DFT results

Ge1 Hf1 O6 Sr2 in Fm$\bar{3}$m, #225; PBEsol+U; volume of the unit cell 490.3 Å³; number of formula units Z 4; volume per atom 12.26 Å³
Mn3 S2 Te2 Zn1 in R3m, #160; PET-OMat-S (machine-learned potential) (remark: not the ground state); volume of the unit cell (hexagonal axes, 24 atoms) 626.6 Å³
Na2Li4CdCl8 in I4/mmm; PBEsol+D3(BJ); volume of the unit cell (Z = 2) 570.1 Å³
Al7 In1 Lu8 O24 in P$\bar{1}$, #2; PBE0; volume of the unit cell 822.4 Å³; number of formula units Z 2
Cu1 Mo4 Nb5 in P4/mmm, #123; MACE-MPA-0 (machine-learned potential); volume of the unit cell 166.1 Å³; number of atoms in the cell 10; volume per atom 16.61 Å³
KCuS in P63/mmc; r2SCAN+rVV10; volume of the unit cell (Z = 2) 126.4 Å³
Hf2 Mo1 N4 Ti1 in I4/mmm, #139; PET-OMat-S (machine-learned potential); volume of the unit cell 173.5 Å³; number of formula units Z 2
Cl2 O11 Te6 in P2$_1$, #4; r2SCAN+D4; volume of the unit cell (38 atoms) 648.3 Å³